DFT results

When Pd6Se(010) surface in Pnma, No. 62 is calculated with r2SCAN, the WF is 4.81 eV.
We ran r2SCAN on Sc4Ir7Si6(211) surface in Im-3m, No. 229 (terminated by 2 Sc, with Si beneath) and found that its WF is 3.65 eV.